Calculated properties

We ran TM on Ca3GaO (calcium gallium oxide) in Pm-3m (biaxial ε_∥ = -0.8%, (001) plane) (remark: doubtful: the k-mesh, or the interpolation on it, may be too coarse) and found that its V/N is 21.5 Å³/atom.